DFT results

CoSb$_2$O$_6$ (space group P4$_2$/mnm, tetragonal) was studied in r2SCAN+U, where its constant-volume heat capacity (Cv, 50 K) equals 16.2 J/(mol K), its constant-volume heat capacity (Cv, 100 K) equals 58.5 J/(mol K), its constant-volume heat capacity (Cv, 200 K) equals 125.1 J/(mol K), its constant-volume heat capacity (Cv, 298 K) equals 163.8 J/(mol K), its constant-volume heat capacity (Cv, 600 K) equals 205.2 J/(mol K) and its constant-volume heat capacity (Cv, 1000 K) equals 216.9 J/(mol K).
Within DFT-r2SCAN, Sr3Al2SnO9 (space group P-3m1) is found to have a constant-volume heat capacity (Cv, 50 K) of 48 J/(mol K), a constant-volume heat capacity (Cv, 100 K) of 136 J/(mol K), a constant-volume heat capacity (Cv, 200 K) of 249 J/(mol K), a constant-volume heat capacity (Cv, 298 K) of 302 J/(mol K), a constant-volume heat capacity (Cv, 600 K) of 352 J/(mol K) and a constant-volume heat capacity (Cv, 1000 K) of 366 J/(mol K).
Within DFT-r2SCAN, La$_2$N$_2$S (space group C2/c, monoclinic) is found to have a constant-volume heat capacity (Cv, 50 K) of 26.0 J/(mol K), a constant-volume heat capacity (Cv, 100 K) of 59.5 J/(mol K), a constant-volume heat capacity (Cv, 200 K) of 92.0 J/(mol K), a constant-volume heat capacity (Cv, 298 K) of 105.0 J/(mol K), a constant-volume heat capacity (Cv, 600 K) of 118.0 J/(mol K) and a constant-volume heat capacity (Cv, 1000 K) of 122.0 J/(mol K).
CuZnRhF$_6$ (space group P4$_2$nm, tetragonal) was studied in DFT-r2SCAN, where its constant-volume heat capacity (Cv, 50 K) equals 39.6 J/(mol K), its constant-volume heat capacity (Cv, 100 K) equals 100.8 J/(mol K), its constant-volume heat capacity (Cv, 200 K) equals 168.3 J/(mol K), its constant-volume heat capacity (Cv, 298 K) equals 194.4 J/(mol K), its constant-volume heat capacity (Cv, 600 K) equals 216.0 J/(mol K) and its constant-volume heat capacity (Cv, 1000 K) equals 221.4 J/(mol K).